Calculated properties

YAg2Zn4 (I4/mmm) / DFT-r2SCAN / D(E$_{F}$) 0.29 per eV per atom
Y2Pd4ZnSn3 (P-4m2) / DFT-r2SCAN / imaginary part of the interband dielectric function at 3 eV 7.7 / imaginary part of the interband dielectric function at 5 eV 6.2
NbNi$_{4}$P$_{4}$Zr$_{4}$ (#87) / DFT-r2SCAN / compression modulus 187 GPa
BaBi$_{3}$Ti (#194) / DFT-PBEsol / elastic stiffness coefficient c$_{33}$ 64.46 GPa / elastic stiffness coefficient c$_{44}$ 16.04 GPa / Hill-averaged Poisson ratio 0.374 / aggregate compressional wave velocity V$_{P}$ 2.676 km s⁻¹ / shear sound speed (polycrystalline) 1.199 km s⁻¹ / θ$_{D}$ from elastic constants 129.0 K